Computed values

When Ca2AuBi [Fm-3m] ((001) plane strained biaxially by -2.25%) is calculated with r2SCANh, the mean atomic volume is 26.3 Å^3/atom. We ran DFT-r2SCAN on LaSm2Th4N7 [P1] and found that its formation energy is -1.74 eV per atom. We ran PBEsol+SOC on Ta5Co [P4/mmm] and found that its N(E) within ~0.2 eV of EF is 1.002 states/eV per atom. We ran r2SCAN + SOC on positive charge carriers (holes) in Ta3O6N [Cm] and found that its thermopower at 900 K for a doping level of 1e+18 cm⁻³ is 740 μV K⁻¹, its thermopower at 900 K for a doping level of 1e+19 cm⁻³ is 542 μV K⁻¹, its thermopower at 900 K for a doping level of 1e+20 cm⁻³ is 343 μV K⁻¹ and its thermopower at 900 K for a doping level of 1e+21 cm⁻³ is 143 μV K⁻¹. We ran DFT-r2SCAN on sulfur interstitial migration in hafnium oxide [P2_1/c] (monoclinic, doubly positive) and found that its Em in the (1 0 0) plane is 2.49 eV and its upper bound for the barrier height of long-range 3-D migration is 3.15 eV. We ran r2SCAN+rVV10 with HSE06 band edges on the PbS(100)/AgBr(100) heterointerface, coincidence cell 2 and found that its valence band offset of the film with respect to the substrate is 0.777 eV and its conduction band offset of the film with respect to the substrate is -0.724 eV. We ran DFT-r2SCAN on lithium monophosphide [P2_12_12_1] and found that its energy above the hull (EAH) is 7 meV per atom, its cohesive energy per atom is 3.09 eV per atom and its calculated density is 1.97 g/cc. As measured, LiP (LiAs type, P21/c) has a density of 2.022 g/cm³ (single crystal, X-ray density, X-ray diffraction). We ran DFT-r2SCAN on Ge2TcSi21O48(011) [P1] and found that its specific surface energy is 1.42 J/m².